Computed values

compound, symmetry, functional, remark, result
cubic BaSrScAsO₆, F4̄3m, DFT (LDA), -, unit cell volume 479.5 Å³; number of atoms in the cell 40
trigonal CaMn₂Sb₂, P3̄m1, PET-OMat-S (machine-learned potential), -, volume of the unit cell 133.6 Å³; number of atoms in the cell 5; volume per atom 26.72 Å³
tetragonal YCoSi, P4/nmm, DFT (r2SCAN), -, unit cell volume (6 atoms) 105.2 Å³; volume per atom 17.54 Å³
monoclinic Sc₂RuFeO₆, C2/m, SevenNet-l3i5 (machine-learned potential), -, volume of the conventional unit cell 244.2 Å³; number of formula units Z 2; volume per atom 12.21 Å³
tetragonal Be₂SnPbP₄, I4̄, DFT (r2SCAN), -, cell volume V (16 atoms) 325.9 Å³
monoclinic La₆Cu₆O₁₇, C2/m, r2SCAN+rVV10, -, unit cell volume 809.7 Å³; number of atoms in the cell 58
TiSiO4, P2, MACE-MPA-0 (machine-learned potential), -, unit cell volume (18 atoms) 290.4 Å³; volume per atom 16.13 Å³
orthorhombic Sn₃Ge₂, Imm2, DFT (r2SCAN), -, cell volume 599.3 Å³; number of formula units Z 4
rhombohedral Co₄GaGe₃, R3, DFT (r2SCAN), -, unit cell volume (hexagonal axes) 294.0 Å³; number of formula units Z 3; volume per atom 12.25 Å³
rhombohedral Cs₂H₆SnO₆, R3̄, DFT-PBE, -, volume of the conventional unit cell (hexagonal axes) 612.6 Å³; number of atoms in the cell 45; volume per atom 13.61 Å³
monoclinic Sn₄SSe₂Te, C2/m, DFT (r2SCAN), -, conventional cell volume 443.9 Å³; number of atoms in the cell 16
hexagonal Ti₅Al₃N, P6₃/mcm, DFT (r2SCAN), -, volume of the unit cell 269.8 Å³; number of formula units Z 2; volume per atom 14.99 Å³
orthorhombic Y₃TaO₇, Cmcm, PET-OMat-S+D3(BJ) (machine-learned potential), -, unit-cell volume (Z = 4) 580.2 Å³; volume per atom 13.19 Å³
rhombohedral Sc₄Ni₃In, R3̄m, r2SCAN+rVV10, -, "cell volume (hexagonal axes, Z = 3) 410.2 Å³"
Cr2Ag10Al3, Immm, DFT-PBE, -, volume of the unit cell (30 atoms) 510.3 Å³
tetragonal Cu₂BeO₂, I4/mmm, DFT (r2SCAN), -, volume of the conventional unit cell (Z = 4) 258.4 Å³; volume per atom 12.92 Å³
tetragonal HfSiTe, P4/nmm, DFT (r2SCAN), -, unit-cell volume (6 atoms) 137.7 Å³; volume per atom 22.95 Å³
rhombohedral ScF₃, R3̄c, DFT (r2SCAN), -, unit-cell volume (hexagonal axes) 392.1 Å³; number of atoms in the cell 24
monoclinic ScGa₂Al₂N₅, C2/m, PET-OMat-S (machine-learned potential), -, unit cell volume 192.4 Å³; number of formula units Z 2
monoclinic PtPdTe₄, P2₁/c, DFT-PBEsol, -, volume of the unit cell (12 atoms) 285.4 Å³; volume per atom 23.78 Å³
SnTi2O6, C222, DFT-PBE, -, cell volume (18 atoms) 385.1 Å³
monoclinic NiAu₅In₄, C2/m, hybrid DFT (HSE06), -, cell volume V 409.1 Å³; number of formula units Z 2
ZnMnF5, C2/c, PBE+U, -, cell volume (Z = 4) 374.9 Å³
orthorhombic Li₄Zn₅Si₃, Amm2, r2SCAN+rVV10, -, unit-cell volume (Z = 2) 335.3 Å³
monoclinic Rb₃La₂NpSe₆, C2/m, r2SCAN+rVV10, -, volume of the conventional unit cell 794.4 Å³; number of formula units Z 2; volume per atom 33.10 Å³
triclinic Ge₃PO₄F₃, P1, DFT (r2SCAN), -, unit cell volume 179.8 Å³; number of atoms in the cell 11; volume per atom 16.35 Å³
monoclinic BaAgAuF₆, C2, hybrid DFT (HSE06), -, volume of the unit cell (Z = 2) 333.4 Å³
orthorhombic CaZn₃O₄, Amm2, DFT (r2SCAN), -, cell volume 210.3 Å³; number of formula units Z 2
monoclinic Au₂IrWSe₆, C2/m, r2SCAN+rVV10, -, volume of the conventional unit cell (Z = 4) 932.4 Å³; volume per atom 23.31 Å³
rhombohedral Sb₂Te₃, R3̄m, r2SCAN+rVV10, -, volume of the conventional unit cell (hexagonal axes) 492.6 Å³; number of atoms in the cell 15; volume per atom 32.84 Å³
orthorhombic Ba₂SrCaTi₄O₁₂, Imm2, rigid-ion Morse (force field), doubtful, volume of the conventional unit cell 491.3 Å³; number of formula units Z 2; volume per atom 12.28 Å³
Mg3CdHgSeTe4, Cm, DFT-PBEsol, -, cell volume V (20 atoms) 646.8 Å³